DFT results

| compound | space group | theory | result |
|---|---|---|---|
| CsK2Zn3As3 | P-6m2 | HSEsol | cell volume 243.7 Å³; number of atoms in the cell 9 |
| willemite-II Si3N4 | I-43d | DFT (PBEsol) | unit-cell volume (28 atoms) 268.9 Å³; volume per atom 9.604 Å³ |
| HfZrMoSi2 | Cmmm | DFT (PBEsol) | unit cell volume 330.6 Å³; number of atoms in the cell 20 |
| SrAs2Sc2O7 | R32 | MACE-MPA-0 (machine-learned potential) | unit cell volume (hexagonal axes) 683.6 Å³; number of formula units Z 3; volume per atom 18.99 Å³ |
| La21Fe8Sn7C12 | Fm-3m | DFT (r2SCAN) | cell volume (192 atoms) 4535 Å³; volume per atom 23.62 Å³ |
| YSc3Pd8Cu4 | Immm | DFT (PBEsol) | unit cell volume (32 atoms) 488.0 Å³; volume per atom 15.25 Å³ |
| trimagnesium diantimonide | C2/m | DFT (PBE) | unit-cell volume 266.2 Å³; number of formula units Z 2; volume per atom 26.62 Å³ |
| BaIrIn5 | P4/mmm | DFT (r2SCAN) | unit-cell volume (Z = 1) 181.4 Å³ |
| ZrHfSi2 | Pm | MACE-MPA-0 (machine-learned potential) | volume of the conventional unit cell 276.9 Å³; number of formula units Z 4 |
| HgZn4Se2Te3 | R3m | DFT (r2SCAN) | unit-cell volume (hexagonal axes, 30 atoms) 824.6 Å³ |
| BaCuSi | P63/mmc | r2SCAN+SOC | unit cell volume 150.9 Å³; number of formula units Z 2 |
| Ti8OsCu2Te | P3m1 | HSE06+D3 | unit cell volume 178.4 Å³; number of formula units Z 1 |
| TaMoSi | Fmmm | DFT (PBEsol) | unit cell volume (24 atoms) 360.4 Å³ |
| Fe2Co5Pd3 | P3m1 | EAM (force field) | unit cell volume 125.0 Å³; number of formula units Z 1 |
| RbPSe6 | Pca21 | vdW-DF2 | cell volume V 1043 Å³; number of formula units Z 4 |
| LaRuOsGe2 | I-4m2 | r2SCAN+rVV10 | unit-cell volume (10 atoms) 186.5 Å³ |
| Ac2CuO4 | I4/mmm | r2SCAN+U | cell volume 204.7 Å³; number of formula units Z 2 |
| Ni15Ge4Si | P4/mmm | DFT (r2SCAN) | unit cell volume 218.0 Å³; number of atoms in the cell 20 |
| CdZn7S5Se3 | P3m1 | DFT (PBEsol) | unit cell volume (16 atoms) 337.5 Å³ |
| G-phase Hf6Pd16Si7 | - | DFT (r2SCAN) | cell volume V 1777 Å³; number of atoms in the cell 116; volume per atom 15.32 Å³ |
| tetragonal palladium(II) sulfide | - | MACE-MPA-0 (machine-learned potential) | volume of the conventional unit cell 288.0 Å³; number of formula units Z 8; volume per atom 18.00 Å³ |
| HfZrNi4B4 | Cmmm | hybrid DFT (HSE06) | cell volume V (20 atoms) 202.9 Å³; volume per atom 10.15 Å³ |
| Ca3RhCu | Pmmn | r2SCAN+SOC | cell volume V (Z = 2) 253.7 Å³ |
| CdHgSeTe | R3m | MACE-MPA-0 (machine-learned potential) | conventional cell volume (hexagonal axes) 406.9 Å³; number of formula units Z 3 |